First-principles data

Ti<sub>3</sub>NiPd<sub>2</sub>Ge<sub>2</sub>Si (space group Amm2) | r²SCAN | optical reflectance for 589 nm light: 46.64 % | n(589 nm): 3.454 | 589 nm extinction coefficient: 2.461 | n(193 nm): 1.801 | 193 nm extinction coefficient: 2.119
Cu<sub>4</sub>Se<sub>3</sub> (space group I4<sub>1</sub>/amd) | PBEsol | optical reflectance for 589 nm light: 29.77 % | n(589 nm): 2.222 | 589 nm extinction coefficient: 1.508 | n(193 nm): 1.697 | 193 nm extinction coefficient: 1.515
Ga3Al2P4Sb (space group R3m), -1.5% biaxial strain in the (11-20) plane | PBEsol | optical reflectance for 589 nm light: 36.55 % | n(589 nm): 4.033 | 589 nm extinction coefficient: 0.305 | n(193 nm): 1.173 | 193 nm extinction coefficient: 2.714
NbSn<sub>2</sub>S<sub>3</sub>Se<sub>3</sub> (space group R3) | TM | optical reflectance for 589 nm light: 30.08 % | n(589 nm): 2.922 | 589 nm extinction coefficient: 1.155 | n(193 nm): 1.920 | 193 nm extinction coefficient: 2.227
Rb<sub>3</sub>RuH<sub>6</sub> (space group Fm-3m), at 3 GPa | PBEsol | optical reflectance for 589 nm light: 11.62 % | n(589 nm): 2.035 | 589 nm extinction coefficient: 0.011 | n(193 nm): 1.428 | 193 nm extinction coefficient: 1.039
Sr<sub>2</sub>FeAsO<sub>6</sub> (space group I4/m), no spin | LDA | optical reflectance for 589 nm light: 11.07 % | n(589 nm): 1.683 | 589 nm extinction coefficient: 0.609 | n(193 nm): 2.318 | 193 nm extinction coefficient: 0.270
MnAu<sub>5</sub> (space group Pmmn), spins ferromagnetic | SCAN | optical reflectance for 589 nm light: 54.79 % | n(589 nm): 1.631 | 589 nm extinction coefficient: 2.740 | n(193 nm): 1.486 | 193 nm extinction coefficient: 1.483
ZrNb2N (space group P4/nmm) | PBEsol | optical reflectance for 589 nm light: 61.66 % | n(589 nm): 2.732 | 589 nm extinction coefficient: 3.818 | n(193 nm): 1.422 | 193 nm extinction coefficient: 2.258
ZrRhPdAg (space group Pmmm) | SCAN | optical reflectance for 589 nm light: 61.22 % | n(589 nm): 5.946 | 589 nm extinction coefficient: 3.617 | n(193 nm): 1.148 | 193 nm extinction coefficient: 1.992
Hf2ZrTi3Ge2Si (space group Amm2), on the lattice of ZrNb2Ti3Ge2Si | PBEsol | optical reflectance for 589 nm light: 50.42 % | n(589 nm): 2.623 | 589 nm extinction coefficient: 2.835 | n(193 nm): 2.197 | 193 nm extinction coefficient: 2.034
CaMgCu<sub>2</sub>Sb<sub>2</sub> (space group P-3m1) | PBEsol | optical reflectance for 589 nm light: 51.83 % | n(589 nm): 4.859 | 589 nm extinction coefficient: 2.454 | n(193 nm): 1.147 | 193 nm extinction coefficient: 2.290
NbWAu<sub>8</sub> (space group P4/m) | SCAN | optical reflectance for 589 nm light: 49.12 % | n(589 nm): 3.697 | 589 nm extinction coefficient: 2.647 | n(193 nm): 1.361 | 193 nm extinction coefficient: 2.248